- SiO$_2$ [I4$_1$/amd]: BKS (force field) energy relative to the Pa-3 structure -508.0 meV/atom